First-principles data

Q: What does r2SCAN+rVV10 give for yttrium dibromide (YBr₂) (space group I4/mmm)?
A: The least plasma energy over polarisations is 0.58 eV, the share of sunlight that a flat surface absorbs is 72 %, the plasmonic quality −ε1/ε2 at 633 nm is 0.00, the reflectance at 633 nm is 35 % and the share of daylight that a film 10 nm thick passes is 83 %.

Task: estimate the PET-OMat-S (machine-learned potential) result for Pt2Mo-type VNi₂(010) (3.6 Å thin film).
Answer: surface energy 2.8 J/m2

Q: What does PBE give for LiOH·2H2O (space group Pm)?
A: The density is 1.30 g/cm³, the energy above competing phases is 47 meV/atom and the cohesive energy is 3.66 eV/atom.

Task: estimate the r2SCAN result for Cu₂SiSe₄ (space group I4̄).
Answer: volume 22 Å³/atom